DFT-r2SCAN run on Fe2RuSi [F-43m] finished: Fe 3d orbital occupancy per atom = 6.8, centroid of the occupied Fe 3d PDOS (E_F = 0) = -2.62 eV, Ru 4d orbital occupancy per atom = 7.6, centroid of the occupied Ru 4d PDOS (E_F = 0) = -3.10 eV, Si 3p orbital occupancy per atom = 3.0, centroid of the occupied Si 3p PDOS (E_F = 0) = -4.71 eV
r2SCAN+rVV10 run on RbK2GaSb2 [Ibam] finished: Ga 4p orbital occupancy per atom = 2.1, Sb 5s orbital occupancy per atom = 1.6, antimony 5s band centre (filled states only, valence band top at zero) = -8.18 eV, Sb 5p orbital occupancy per atom = 4.2, antimony 5p band centre (filled states only, valence band top at zero) = -1.19 eV